We ran r²SCAN on Sc2CoAl8 (space group P4/mmm) and found that its average Sc Bader charge is 1.29 e, its average Co Bader charge is -4.19 e and its average Al Bader charge is 0.20 e. When Ca₅Al₂Si₃O₁₄ (space group C2/c, monoclinic) is calculated with r²SCAN, the m*_DOS (electrons) is 0.56 m_0, the Nc at 300 K is 1e+19 cm^-3, the gap to the next-higher conduction band is 0.04 eV, the mh* is 3.0 m_0, the mdh* is 6.6 m_0 and the valence-band effective DOS at 300 K is 4.2e+20 cm^-3. When a pair made of interstitial Si and P on a lattice site in c-silicon is calculated with r²SCAN (remark: P_Si–Si_i(+1) has rearranged away from the named sites; P_Si–Si_i(0) has rearranged away from the named sites), the (+1/0) donor level above the valence band is 0.30 eV. We ran r²SCAN on RhZnIn (space group Cmcm, orthorhombic) (remark: elastically unstable) and found that its C44 is -11.9 GPa, its C55 is 52.2 GPa and its C66 is 53.7 GPa. We ran r²SCAN+rVV10 on Te₂S₃Cl (space group P1̄, triclinic) and found that its chlorine 3p band centre (filled states only, valence band top at zero) is -2.62 eV. We ran r²SCAN with HSE06 band edges on substitutional Zr on the Sc site in CaSc₂S₄ (space group Pnma, orthorhombic) (4c site (0.09, 0.25, 0.9)) and found that its number of singly occupied orbitals in the +1 charge state is 0.00 and its number of singly occupied orbitals in the 0 charge state is 1. We ran r²SCAN on Pd₇Zn₃ (space group C2/m, monoclinic) and found that its average imaginary part of the interband relative permittivity (800–2500 nm) is 43. When Sn₃Ge₃SeSTe₄ (space group Cm, monoclinic) is calculated with optPBE-vdW, the volume is 29.8 Å³ per atom. We ran HSE03 on the (100) surface of Pd8Al2Sb (space group C2/m) (19.8 Å film) and found that its calculated bandgap energy is 0.00 eV. When WPtRhCo (space group Ama2, orthorhombic) (periodic 1/1 multilayer) is calculated with r²SCAN, the D_calc is 16.28 g/cm^3, the mean nearest-neighbour distance is 2.605 angstrom, the unit-cell edge length a is 4.373 angstrom, the b lattice parameter is 9.316 angstrom, the lattice parameter c is 5.415 angstrom and the average distance d_avg from Rh to the 12 nearest atoms is 2.694 angstrom. When Zr₇N₆H₂ (space group R3̄m, rhombohedral) is calculated with r²SCAN with the coupling to phonons, the Sommerfeld constant γ from r2SCAN is 7.47 mJ/(mol K²). We ran r²SCAN on Ga₄PAsSb₂ (space group P4̄m2, tetragonal) and found that its lowest optical-branch frequency at the BZ center (negative for an imaginary mode) is 54.90 cm^-1.